RPBE predicts that the (100) surface of SmPt2Si2 (space group P4/nmm) has a ΔE_ads(CH₃) at the RPBE level of 0.67 eV, an Ead of C using RPBE of 2.59 eV and a difference in adsorption energy (C minus CH₃) calculated with the RPBE functional of 1.92 eV.